[rev-vdW-DF2] SnZnCu2Se3Te (Cm, monoclinic), Te-site As (AsTe), 1 in 4 (remark: doubtful: it includes the strain energy of another functional's geometry): energy of substitution = 0.50 eV